Computed values

tetragonal Au3Cu (No. 123) was studied in TPSS, where its volume of the conventional unit cell (4 atoms) equals 63.95 Å³ and its volume per atom equals 15.99 Å³.